We ran DFT (r2SCAN) on the (001) surface of La2PdAs (Cmcm) (6.5 Å film) and found that its surface energy per unit area is 1.13 J m⁻². When the (112) surface plane of monoclinic BiAuSe<sub>2</sub> (C2/m, No. 12) is calculated with r²SCAN+rVV10 (remark: perhaps lowered by a distortion), the surface energy per unit area is 0.33 J m⁻².